Simulation summary

Q: What does r2SCAN meta-GGA give for hexagonal Hf$_5$AgSn$_3$ [#193]?
A: The total spin moment is 0.00 μB per formula unit.